Computed values

DFT-r2SCAN gives Ca2Ru7O18 in P-1 a CB effective mass me* at 30° from the a* direction of 2.4 mₑ, an electron effective mass at 12° from the b axis of 3.4 mₑ and a conduction-band effective mass at 23° from the normal to the (001) plane of 5.5 mₑ.
DFT-r2SCAN predicts that LaGe3N5 in P212121 has a me*[001] of 0.31 mₑ, a me* along a of 0.32 mₑ and a b-axis electron effective mass of 0.33 mₑ.